## ScZr4AlSi2N (C2/m)
DFT-PBEsol results
heat of formation: -1.0 eV atom⁻¹

## Se6SnTa3 (P63/mcm, No. 193)
DFT-r2SCAN results
5s-projected electron count per Sn site in the occupied bands: 1.9
EF-referenced center of mass of the occupied Sn 5s partial DOS: -6.28 eV
5p-projected electron count per Sn site in the occupied bands: 1.7
5d-projected electron count per Ta site in the occupied bands: 4.0
EF-referenced center of mass of the occupied Ta 5d partial DOS: -2.79 eV
4p-projected electron count per Se site in the occupied bands: 4.4